Simulation summary

MgHgS2 in P3m1 was studied in r2SCAN, where its vibrational entropy (50 K) equals 27.6 J/(mol K), its vibrational entropy (100 K) equals 56.4 J/(mol K), its vibrational entropy (200 K) equals 104.4 J/(mol K), its vibrational entropy (298 K) equals 139.2 J/(mol K), its vibrational entropy (600 K) equals 205.6 J/(mol K) and its vibrational entropy (1000 K) equals 255.6 J/(mol K).
Within r2SCAN, SnMgCa in Pnma is found to have a vibrational entropy (50 K) of 11.1 J/(mol K), a vibrational entropy (100 K) of 37.2 J/(mol K), a vibrational entropy (200 K) of 78.9 J/(mol K), a vibrational entropy (298 K) of 106.8 J/(mol K), a vibrational entropy (600 K) of 157.8 J/(mol K) and a vibrational entropy (1000 K) of 195.6 J/(mol K).
Within r2SCAN, BeCdS$_2$ in P$\bar{4}$m2 is found to have a vibrational entropy (50 K) of 11.6 J/(mol K), a vibrational entropy (100 K) of 32.0 J/(mol K), a vibrational entropy (200 K) of 71.6 J/(mol K), a vibrational entropy (298 K) of 102.8 J/(mol K), a vibrational entropy (600 K) of 166.8 J/(mol K) and a vibrational entropy (1000 K) of 216.4 J/(mol K).
Within r2SCAN, CuBS$_2$ in P2$_1$ is found to have a vibrational entropy (50 K) of 9.6 J/(mol K), a vibrational entropy (100 K) of 29.6 J/(mol K), a vibrational entropy (200 K) of 66.8 J/(mol K), a vibrational entropy (298 K) of 96.0 J/(mol K), a vibrational entropy (600 K) of 156.8 J/(mol K) and a vibrational entropy (1000 K) of 205.2 J/(mol K).
sodium phosphite (Na2HPO3) in P2$_1$/c was studied in r2SCAN, where its vibrational entropy (50 K) equals 9.8 J/(mol K), its vibrational entropy (100 K) equals 38.5 J/(mol K), its vibrational entropy (200 K) equals 93.1 J/(mol K), its vibrational entropy (298 K) equals 135.8 J/(mol K), its vibrational entropy (600 K) equals 227.5 J/(mol K) and its vibrational entropy (1000 K) equals 306.6 J/(mol K).
Within r2SCAN, η-manganese(II) nitride (Mn3N2) is found to have a vibrational entropy (50 K) of 4.0 J/(mol K), a vibrational entropy (100 K) of 22.5 J/(mol K), a vibrational entropy (200 K) of 66.5 J/(mol K), a vibrational entropy (298 K) of 104.0 J/(mol K), a vibrational entropy (600 K) of 181.5 J/(mol K) and a vibrational entropy (1000 K) of 243.0 J/(mol K).
Within r2SCAN, Cd$_2$OSe in Pnma is found to have a vibrational entropy (50 K) of 28.8 J/(mol K), a vibrational entropy (100 K) of 64.8 J/(mol K), a vibrational entropy (200 K) of 116.8 J/(mol K), a vibrational entropy (298 K) of 152.0 J/(mol K), a vibrational entropy (600 K) of 218.4 J/(mol K) and a vibrational entropy (1000 K) of 268.4 J/(mol K).
Sc9Ni5Ge8 in Immm was studied in r2SCAN, where its vibrational entropy (50 K) equals 46 J/(mol K), its vibrational entropy (100 K) equals 196 J/(mol K), its vibrational entropy (200 K) equals 477 J/(mol K), its vibrational entropy (298 K) equals 673 J/(mol K), its vibrational entropy (600 K) equals 1043 J/(mol K) and its vibrational entropy (1000 K) equals 1320 J/(mol K).